DFT results

crystal	space group	case	experiment	theory	remark	result
TiMnAu6	C2/m, no. 12	-	-	PET-OMat-S (machine-learned potential)	-	shear modulus (Hill average) 32.87 GPa; Young's modulus (Hill average) 90.93 GPa; Poisson's ratio (Hill average) 0.383; longitudinal speed of sound in a polycrystal 3.351 km/s; transverse speed of sound in a polycrystal 1.458 km/s; elastic Debye temperature 189.7 K
Fr3HBr2	P-3m1, no. 164	-	-	r²SCAN	-	shear modulus (Hill average) 4.85 GPa; Young's modulus (Hill average) 12.50 GPa; elastic constant C11 14.79 GPa; elastic constant C12 5.96 GPa; elastic constant C13 8.20 GPa
MgCu2-type lanthanum dialuminide	-	-	C11 144 GPa	SevenNet-0 (machine-learned potential)	-	shear modulus (Hill average) 14.78 GPa; Young's modulus (Hill average) 41.25 GPa; elastic constant C11 92.43 GPa; elastic constant C12 52.18 GPa; elastic constant C44 12.00 GPa; Poisson's ratio (Hill average) 0.395
Li2YSbSe4	P2/m, no. 10	-	-	PET-OMAD-S (machine-learned potential)	-	shear modulus (Hill average) 25.68 GPa; Young's modulus (Hill average) 63.67 GPa; highest zone-centre vibration of the computed cell 265.8 cm⁻¹; Poisson's ratio (Hill average) 0.240; longitudinal speed of sound in a polycrystal 3.866 km/s; transverse speed of sound in a polycrystal 2.262 km/s
Ba2SeF2	I4/mmm, no. 139	-	-	GGA-PBEsol	-	shear modulus (Hill average) 20.37 GPa; Young's modulus (Hill average) 53.40 GPa; elastic constant C11 92.40 GPa; elastic constant C12 20.23 GPa; elastic constant C13 28.90 GPa
NiCu3Ag	Cm, no. 8	-	-	PET-OMat-S (machine-learned potential)	-	shear modulus (Hill average) 41.99 GPa; Young's modulus (Hill average) 114.6 GPa; highest zone-centre vibration of the computed cell 220.9 cm⁻¹; energy of mixing from NiCu4 and NiAg4 in the I4/m structure 56.19 meV/atom; Poisson's ratio (Hill average) 0.364; longitudinal speed of sound in a polycrystal 4.595 km/s
Rh3Pt2	R-3m, no. 166	-	-	SevenNet-l3i5 (machine-learned potential)	-	shear modulus (Hill average) 65.57 GPa; Young's modulus (Hill average) 180.7 GPa; elastic constant C11 368.2 GPa; elastic constant C12 208.2 GPa; elastic constant C13 176.5 GPa; elastic constant C33 358.7 GPa
CaGeSeO6	P312, no. 149	-	-	GGA-PBEsol	-	shear modulus (Hill average) 63.96 GPa; Young's modulus (Hill average) 163.2 GPa; elastic constant C11 286.7 GPa; elastic constant C12 117.6 GPa; elastic constant C13 57.38 GPa
MgAgP	P4/nmm, no. 129	-	-	GGA-PBEsol	-	shear modulus (Hill average) 36.47 GPa; Young's modulus (Hill average) 96.16 GPa; elastic constant C11 139.3 GPa; elastic constant C12 45.39 GPa; elastic constant C13 71.90 GPa; elastic constant C33 142.7 GPa
Co5Ge	P-3m1, no. 164	-	-	MACE-MPA-0 (machine-learned potential)	doubtful: the cell is unstable against strain in DFT	shear modulus (Hill average) 43.71 GPa; Young's modulus (Hill average) 122.6 GPa; elastic constant C11 344.1 GPa; elastic constant C12 173.9 GPa; elastic constant C13 123.4 GPa; elastic constant C33 360.3 GPa
Ag2LiSbSe4	I-42m, no. 121	-	-	GGA-PBEsol	-	shear modulus (Hill average) 9.89 GPa; Young's modulus (Hill average) 27.35 GPa; elastic constant C11 43.22 GPa; elastic constant C12 33.43 GPa; elastic constant C13 36.43 GPa; elastic constant C33 52.55 GPa
W3Ru3AgAl	Pmm2, no. 25	-	-	PET-MAD-S 1.6 (machine-learned potential)	doubtful: the cell is unstable against strain in DFT	shear modulus (Hill average) 86.88 GPa; Young's modulus (Hill average) 229.9 GPa; Poisson's ratio (Hill average) 0.323; longitudinal speed of sound in a polycrystal 4.927 km/s; transverse speed of sound in a polycrystal 2.518 km/s; elastic Debye temperature 340.6 K
ordered In0.4Sc0.6N	R3m, no. 160	-	-	MACE-MPA-0 (machine-learned potential)	-	shear modulus (Hill average) 41.23 GPa; Young's modulus (Hill average) 111.1 GPa; elastic constant C11 195.4 GPa; elastic constant C12 98.51 GPa; elastic constant C13 81.46 GPa; elastic constant C33 182.8 GPa
ordered Ta1.75Nb0.25Pt	I4mm, no. 107	-	-	PET-OMat-S (machine-learned potential)	-	shear modulus (Hill average) 66.76 GPa; Young's modulus (Hill average) 180.7 GPa; highest zone-centre vibration of the computed cell 205.3 cm⁻¹; energy of mixing from Nb2Pt and Ta2Pt in the P4/nmm structure -5.323 meV/atom; Poisson's ratio (Hill average) 0.353; longitudinal speed of sound in a polycrystal 4.163 km/s
PbMgSn2S4	Cmmm, no. 65	using the PbMgSn2Se4 cell parameters	-	GGA-PBEsol	-	shear modulus (Hill average) 24.51 GPa; Young's modulus (Hill average) 60.55 GPa; Poisson's ratio (Hill average) 0.235; longitudinal speed of sound in a polycrystal 3.809 km/s; transverse speed of sound in a polycrystal 2.241 km/s; elastic Debye temperature 251.5 K
VMnFe4	F-43m, no. 216	-	-	PET-OMat-S (machine-learned potential)	-	shear modulus (Hill average) 80.19 GPa; Young's modulus (Hill average) 200.3 GPa; elastic constant C11 214.3 GPa; elastic constant C12 92.21 GPa; elastic constant C44 96.27 GPa; Poisson's ratio (Hill average) 0.249
MoGaF6	Fm-3m	-	-	MACE-MPA-0 (machine-learned potential)	-	shear modulus (Hill average) 40.32 GPa; Young's modulus (Hill average) 106.5 GPa; elastic constant C11 249.9 GPa; elastic constant C12 23.25 GPa; elastic constant C44 16.67 GPa; Poisson's ratio (Hill average) 0.320
SrMg2Ag3	P6/mmm, no. 191	-	-	MACE-MPA-0 (machine-learned potential)	-	shear modulus (Hill average) 20.07 GPa; Young's modulus (Hill average) 51.56 GPa; elastic constant C11 65.56 GPa; elastic constant C12 23.75 GPa; elastic constant C13 28.56 GPa; elastic constant C33 66.45 GPa
LaMnNP	P4/nmm	-	-	MACE-MPA-0 (machine-learned potential)	-	shear modulus (Hill average) 70.59 GPa; Young's modulus (Hill average) 183.6 GPa; elastic constant C11 254.8 GPa; elastic constant C12 127.1 GPa; elastic constant C13 115.2 GPa; elastic constant C33 182.5 GPa
Ba3STe2	I4/mmm, no. 139	-	-	PET-OMat-S (machine-learned potential)	-	shear modulus (Hill average) 18.19 GPa; Young's modulus (Hill average) 45.52 GPa; elastic constant C11 52.37 GPa; elastic constant C12 27.35 GPa; elastic constant C13 10.57 GPa; elastic constant C33 72.44 GPa
ordered Ge0.5Sn0.5S0.5Se0.5	Cm, no. 8	-	-	DFT-LDA	-	shear modulus (Hill average) 23.28 GPa; Young's modulus (Hill average) 58.33 GPa; Poisson's ratio (Hill average) 0.253; longitudinal speed of sound in a polycrystal 3.544 km/s; transverse speed of sound in a polycrystal 2.038 km/s
ZrMnZn4	F-43m	-	-	MACE-MPA-0 (machine-learned potential)	-	shear modulus (Hill average) 39.68 GPa; Young's modulus (Hill average) 102.4 GPa; elastic constant C11 128.7 GPa; elastic constant C12 57.63 GPa; elastic constant C44 42.72 GPa; Poisson's ratio (Hill average) 0.290
Ba2MgIn3	Cm, no. 8	-	-	SevenNet-l3i5 (machine-learned potential)	-	shear modulus (Hill average) 11.48 GPa; Young's modulus (Hill average) 30.41 GPa; Poisson's ratio (Hill average) 0.324; longitudinal speed of sound in a polycrystal 2.882 km/s; transverse speed of sound in a polycrystal 1.471 km/s; elastic Debye temperature 152.1 K
NaCaP	F-43m, no. 216	-	-	GGA-PBEsol	-	shear modulus (Hill average) 24.81 GPa; Young's modulus (Hill average) 61.62 GPa; elastic constant C11 79.06 GPa; elastic constant C12 20.11 GPa; elastic constant C44 22.11 GPa